Computed values

[r²SCAN] Cu2 Ge1 Se4 [I4̄2m]: unit cell volume (14 atoms) = 316.0 Å³
[PET-OMAD-S (machine-learned potential)] Au1 Pd2 Sr4 [R3̄m]: unit cell volume (hexagonal axes) = 608.2 Å³, number of formula units Z = 3